tetragonal V5Mo4Rh (space group P4/mmm) by r²SCAN => conventional cell volume (Z = 1) 141.8 Å³
monoclinic Li2TeO4 (space group C2/c) by r2SCAN+rVV10 => unit cell volume 297.4 Å³, number of atoms in the cell 28
orthorhombic KHg2Cl5 (space group Immm) by PET-MAD-S 1.6 (machine-learned potential) => unit-cell volume 410.0 Å³, number of atoms in the cell 16
hexagonal Y2Os3Ir (space group P63/mmc) by GGA-PBE => unit-cell volume 217.4 Å³, number of atoms in the cell 12
simple cubic P by r2SCAN+rVV10 => unit cell volume 14.37 Å³, number of atoms in the cell 1, volume per atom 14.37 Å³
trigonal Dy2Ti3Ni7 (space group P-3m1) by GGA-PBE => unit cell volume 175.4 Å³, number of formula units Z 1
monoclinic Sr2MgPt2Sn3 (space group Cm) by PET-OMat-S (machine-learned potential) => cell volume 401.4 Å³, number of atoms in the cell 16
Ga3SbAs2 (space group P3m1) by PET-OMAD-S (machine-learned potential) => unit-cell volume (6 atoms) 147.6 Å³
orthorhombic AgSCN (space group Pnnm) by r²SCAN => conventional cell volume 323.7 Å³, number of formula units Z 4
trigonal InGa4AlP6 (space group P3m1) by DFT-LDA => unit cell volume (12 atoms) 247.1 Å³
tetragonal RbScCuN2 (space group P-4m2) by DFT-LDA => volume of the conventional unit cell (5 atoms) 88.08 Å³
rhombohedral BaLi2Ga (space group R-3m) by GGA-PBEsol => unit cell volume (hexagonal axes) 311.1 Å³, number of formula units Z 3
Cs2Pb2Cl3I3 (space group Pmmm) by MACE-MPA-0 (machine-learned potential) => cell volume 452.0 Å³, number of formula units Z 1, volume per atom 45.20 Å³
monoclinic Bi2CuFeO6 (space group P21/c) by r2SCAN+U => conventional cell volume 234.4 Å³, number of atoms in the cell 20
2H-WSe2 (space group P63/mmc) by PBE+D3(BJ) => conventional cell volume (6 atoms) 119.1 Å³
AgCo (space group P3m1) by GGA-PBEsol => cell volume (Z = 2) 54.64 Å³
tetragonal Co5SiB2 (space group I4/mcm) by r²SCAN => unit cell volume 295.7 Å³, number of atoms in the cell 32, volume per atom 9.240 Å³
rhombohedral InBN2 (space group R3m) by SCAN => unit cell volume (hexagonal axes) 126.4 Å³, number of atoms in the cell 12
CuSO4 (space group Cmcm) by r2SCAN+rVV10 => unit cell volume 260.2 Å³, number of formula units Z 4
orthorhombic VAu (space group Pmma) by PET-OMAD-S (machine-learned potential) => cell volume V (Z = 2) 59.00 Å³
monoclinic IrAg2Cu2Al5 (space group Cm) by HSE03 => conventional cell volume 313.7 Å³, number of formula units Z 2
cubic TaAgCu4 (space group F-43m) by EAM (force field) => unit cell volume (Z = 4) 326.6 Å³
K2Cr3Mo3Se6 (space group P-6) by r²SCAN => unit cell volume 311.8 Å³, number of atoms in the cell 14, volume per atom 22.27 Å³
tetragonal HfTiNb2O8 (space group I-42m) by MACE-MPA-0 (machine-learned potential) => volume of the conventional unit cell 263.5 Å³, number of formula units Z 2